| Compound | Symmetry | Case | Method | Remark | Result | measured |
|---|---|---|---|---|---|---|
| Zn₂₆MgO₂₇ | F4̄3m, #216 | - | HSE06 | - | mass density 5.56 g/cm3; E_hull (compound itself excluded from the hull) 15 meV per atom | - |
| beta-quartz GeO₂ | - | - | PBEsol | - | mass density 3.526 g/cm3; unit-cell parameter a 5.381 Å | GeO2 (α, tetragonal, P42/mnm): density = 6.239 g/cm³ (293 K) |
| Na3Cu2GaO6 | C2/m | - | r2SCAN | - | mass density 4.63 g/cm3; E_hull (compound itself excluded from the hull) 55 meV per atom; crystal binding energy relative to isolated atoms 3.98 eV/atom | - |
| As4SeS | P-1 | - | r2SCAN+rVV10 | - | mass density 4.403 g/cm3; nearest-neighbor distance averaged over all atoms 2.369 Å; unit-cell parameter a 5.732 Å; cell length b 6.927 Å; lattice parameter c 8.462 Å; average As-site bond length (3 nearest neighbors) 2.436 Å | - |
| Cr2PdB2 | Immm | - | r2SCAN | not the ground state; doubtful | mass density 7.796 g/cm3; nearest-neighbor distance averaged over all atoms 1.977 Å; unit-cell parameter a 3.093 Å; cell length b 4.670 Å; lattice parameter c 6.843 Å; average Pd-site bond length (4 nearest neighbors) 2.148 Å | - |
| AlInSe4 | C2/m | - | r2SCAN+D3(BJ) | - | mass density 5.218 g/cm3; nearest-neighbor distance averaged over all atoms 2.476 Å; unit-cell parameter a 22.36 Å; cell length b 3.771 Å; lattice parameter c 7.023 Å; interaxial angle β in the conventional cell 100.4 deg | - |
| amorphous Si66Al19Ti9Mg6 oxide | - | - | a learned potential | - | ρ 2.367 g/cm3; atomic density (N) 68.797 atoms/nm³; mean cation coordination number 4.107 | - |
| chalcopyrite MgGeSb₂ | - | - | r2SCAN | - | mass density 4.50 g/cm3; E_hull (compound itself excluded from the hull) 74 meV per atom; crystal binding energy relative to isolated atoms 2.80 eV/atom | - |
| amorphous Nb58Ti27Ga15 oxide | - | - | r2SCAN+rVV10 | a learned potential made the glass | ρ 4.36 g/cm3 | - |
| Al₂RuTi₃ | P4/mmm, #123 | - | PBEsol | - | mass density 5.363 g/cm3; nearest-neighbor distance averaged over all atoms 2.699 Å; unit-cell parameter a 2.975 Å; lattice parameter c 10.45 Å; average Ru-site bond length (12 nearest neighbors) 2.725 Å | - |
| amorphous Si68Al18P14 oxide | - | - | r2SCAN+rVV10 | a learned potential made the glass | ρ 2.30 g/cm3 | - |
| In₃Pu | Pm3̄m, #221 | - | r2SCAN | - | mass density 9.72 g/cm3 | density = 9.9 g/cm³ (partially ordered AuCu3 type, X-ray) |
| amorphous Fe43Co36B21 | - | - | r2SCAN | a learned potential made the glass | ρ 7.75 g/cm3 | - |
| YAgS2 | P212121 | - | r2SCAN | - | mass density 4.872 g/cm3; nearest-neighbor distance averaged over all atoms 2.642 Å; unit-cell parameter a 4.082 Å; cell length b 6.596 Å; lattice parameter c 13.21 Å; average S-site bond length (5 nearest neighbors) 2.701 Å | - |
| VO₂ | Pmn2₁, #31 | - | r2SCAN+U | - | mass density 4.65 g/cm3; E_hull (compound itself excluded from the hull) 8 meV per atom | VO2 (P21/c): density = 4.65 g/cm³ |
| amorphous Ge23Sb20S38Te19 | - | - | r2SCAN+rVV10 | a learned potential made the glass | ρ 4.416 g/cm3; elastic modulus (E) 22.434 GPa; average coordination number 2.700; average bond length 2.515 Å; formation energy relative to the pure elements -0.130 eV/atom | - |
| Mo₂Nb₂C₃ | C2/m, #12 | - | r2SCAN | - | mass density 8.09 g/cm3; E_hull (compound itself excluded from the hull) 40 meV per atom; crystal binding energy relative to isolated atoms 7.09 eV/atom; density of states at the Fermi energy 0.47 per eV per atom | - |
| chalcopyrite MgSiAs₂ | I4̄2d, #122 | - | r2SCAN+rVV10 | - | mass density 3.62 g/cm3; E_hull (compound itself excluded from the hull) -21 meV per atom; crystal binding energy relative to isolated atoms 3.60 eV/atom | - |
| CrVO4-type VPO₄ | Cmcm, #63 | - | r2SCAN+U | - | mass density 3.75 g/cm3; E_hull (compound itself excluded from the hull) -46 meV per atom | - |
| InBiSb2S3Te3 | Cm | Cm order with 100% unlike pairs | r2SCAN+D3(BJ) | - | mass density 5.958 g/cm3; nearest-neighbor distance averaged over all atoms 2.721 Å; unit-cell parameter a 14.11 Å; cell length b 8.301 Å; lattice parameter c 10.92 Å; interaxial angle β in the conventional cell 114.2 deg | - |
| MoYN₃ | P2₁/m, #11 | - | r2SCAN | - | mass density 4.85 g/cm3 | - |
| Ga₂NiAu | P3m1, #156 | - | PBEsol | - | mass density 10.95 g/cm3; nearest-neighbor distance averaged over all atoms 2.551 Å; unit-cell parameter a 2.901 Å; lattice parameter c 8.224 Å; average Ga-site bond length (first coordination sphere) 2.750 Å | - |
| glassy Zr₀.₅₄Hf₀.₂₇Ti₀.₁₉O₂ | - | - | r2SCAN+rVV10 | a learned potential made the glass | ρ 6.28 g/cm3 | - |
| GaSe | C2/m, #12 | - | vdW-DF-cx | - | mass density 5.26 g/cm3; E_hull (compound itself excluded from the hull) 63 meV per atom | GaSe (hexagonal, P63/mmc): density = 5.03 g/cm³ |